Computed values

At the r2SCAN with HSE06 band edges level, a C-on-O antisite defect in orthorhombic Al4CO4 (aluminum tetraoxycarbide) (space group Cmc21) (lattice site 4a (0 0.2 0.84), growth environment most favourable for its incorporation) shows a formation energy with Fermi level at valence band top (charge +4) of -0.49 eV, a formation energy with Fermi level at valence band top (charge +3) of -0.02 eV, a formation energy with Fermi level at valence band top (charge +1) of 2.16 eV, a formation energy with Fermi level at valence band top (charge 0) of 4.08 eV, a formation energy with Fermi level at valence band top (charge -1) of 6.44 eV and a formation energy with Fermi level at valence band top (charge -2) of 11.01 eV. At the r2SCAN with HSE06 band edges level, Be substituting for B in orthorhombic MgCoBO4 (space group Pnma) (under the most favorable growth conditions for the defect) shows a formation energy with Fermi level at valence band top (charge -1) of 3.12 eV.